Computed values

Compound & Symmetry & Case & Method & Mean in-plane normal stress in the tension-positive convention [GPa] \\
\hline
sodium hexafluorophosphate (NaPF$_{6}$) & Fm$\bar{3}$m & +4.5% biaxial (001) strain at constant perpendicular cell length & DFT-PBEsol & 1.737 \\